DFT-r2SCAN run on La3AgSn [#12], recoil-free γ-ray resonance absorption by tin-119 finished: Sn Mössbauer isomer shift with respect to CaSnO3 or SnO2 = 1.92 mm/s, ΔE_Q(Sn) = -0.97 mm/s
r2SCAN+rVV10 run on In2Sn2Te5 [C2/m], 119Sn Mössbauer spectrum finished: Sn Mössbauer isomer shift with respect to CaSnO3 or SnO2 = 3.46 mm/s, ΔE_Q(Sn) = -0.20 mm/s, EFG V_zz (Sn) = 2.42 ×10²¹ V/m², Sn quadrupolar asymmetry parameter η_Q = 0.34
DFT-r2SCAN run on CuGaSnS4 [I-4], 119Sn Mössbauer spectrum finished: Sn Mössbauer isomer shift with respect to CaSnO3 or SnO2 = 1.49 mm/s, ΔE_Q(Sn) = 0.03 mm/s, EFG V_zz (Sn) = -0.31 ×10²¹ V/m², Sn quadrupolar asymmetry parameter η_Q = 0.00
DFT-r2SCAN run on CaRh2Sn2 [I4/mmm], 119Sn Mössbauer spectrum finished: Sn Mössbauer isomer shift with respect to CaSnO3 or SnO2 = 1.76 mm/s, ΔE_Q(Sn) = -0.57 mm/s, EFG V_zz (Sn) = 6.84 ×10²¹ V/m², Sn quadrupolar asymmetry parameter η_Q = 0.00
r2SCAN+rVV10 run on Pd2SnO6 [C2/m], 119Sn Mössbauer spectrum finished: Sn Mössbauer isomer shift with respect to CaSnO3 or SnO2 = 0.45 mm/s, ΔE_Q(Sn) = -1.33 mm/s, EFG V_zz (Sn) = 16.0 ×10²¹ V/m², Sn quadrupolar asymmetry parameter η_Q = 0.06
DFT-r2SCAN run on CaIrGaSn [#38], recoil-free γ-ray resonance absorption by tin-119 finished: Sn Mössbauer isomer shift with respect to CaSnO3 or SnO2 = 1.78 mm/s, ΔE_Q(Sn) = -0.92 mm/s, EFG V_zz (Sn) = 10.9 ×10²¹ V/m², Sn quadrupolar asymmetry parameter η_Q = 0.32
DFT-r2SCAN run on LaMg6Sn2 [#123], recoil-free γ-ray resonance absorption by tin-119 finished: Sn Mössbauer isomer shift with respect to CaSnO3 or SnO2 = 1.98 mm/s, ΔE_Q(Sn) = -1.25 mm/s, EFG V_zz (Sn) = 15.1 ×10²¹ V/m², Sn quadrupolar asymmetry parameter η_Q = 0.00
DFT-r2SCAN run on Nb6ZnSn [#65], recoil-free γ-ray resonance absorption by tin-119 finished: Sn Mössbauer isomer shift with respect to CaSnO3 or SnO2 = 1.43 mm/s, ΔE_Q(Sn) = 0.34 mm/s, EFG V_zz (Sn) = -4.04 ×10²¹ V/m², Sn quadrupolar asymmetry parameter η_Q = 0.42
r2SCAN+rVV10 run on InSnSe2 [I4mm], 119Sn Mössbauer spectrum finished: Sn Mössbauer isomer shift with respect to CaSnO3 or SnO2 = 3.05 mm/s, ΔE_Q(Sn) = 1.17 mm/s, EFG V_zz (Sn) = -14.1 ×10²¹ V/m², Sn quadrupolar asymmetry parameter η_Q = 0.00
DFT-r2SCAN run on Mg6PtSn2 [#71], recoil-free γ-ray resonance absorption by tin-119 finished: Sn Mössbauer isomer shift with respect to CaSnO3 or SnO2 = 1.92 mm/s, ΔE_Q(Sn) = 0.59 mm/s, EFG V_zz (Sn) = -6.78 ×10²¹ V/m², Sn quadrupolar asymmetry parameter η_Q = 0.59